compound; space group; method; remark; result
Zn3GeO5; C2/m; DFT-r2SCAN; -; conventional cell volume (Z = 16) 1502 Å³
RbMgSbBr6; P312; PET-OMat-S (machine-learned potential); -; "conventional cell volume (9 atoms) 347.8 Å³; volume per atom 38.64 Å³"
SmAlH6; R-3m; DFT-r2SCAN; -; "conventional cell volume (hexagonal axes, Z = 3) 213.6 Å³; volume per atom 8.899 Å³"
SrMgAu2; P4/mmm; DFT-PBEsol; -; "conventional cell volume 87.69 Å³; number of formula units Z 1; volume per atom 21.92 Å³"
Li5MgPb3; P3m1; DFT-r2SCAN; -; conventional cell volume (Z = 1) 191.8 Å³
Sr2TiCrO6; P4/mmm; SevenNet-0 (machine-learned potential); -; "conventional cell volume 119.6 Å³; number of atoms in the cell 10"
C14H12ClN5; P-1; r2SCAN+rVV10; -; conventional cell volume (64 atoms) 642.6 Å³
Ti3NiPd2Ge3; Amm2; PET-OMat-S (machine-learned potential); -; conventional cell volume (18 atoms) 274.2 Å³
cubic hafnia; -; DFT-PBE; doubtful; "conventional cell volume 132.3 Å³; number of atoms in the cell 12"
Sn3Zn3Se5Te; P4mm; DFT-PBEsol; -; "conventional cell volume (12 atoms) 281.0 Å³; volume per atom 23.41 Å³"
Hf2ZrAs2; P4/mbm; DFT-r2SCAN; -; "conventional cell volume 189.6 Å³; number of atoms in the cell 10"
hexagonal La2O3; P-3m1; BEEF-vdW; -; conventional cell volume (Z = 1) 84.20 Å³
Ta4CoFe3; I4/mmm; DFT-PBEsol; -; conventional cell volume (Z = 4) 445.0 Å³
Ba2Al2O5; C2/m; r2SCAN+D3(BJ); -; "conventional cell volume 251.5 Å³; number of formula units Z 2"
AcAlNpO6; P312; DFT-r2SCAN; -; "conventional cell volume 130.6 Å³; number of formula units Z 1"
Cs2LiInF6; Fm-3m; DFT-PBE; -; "conventional cell volume 696.8 Å³; number of atoms in the cell 40"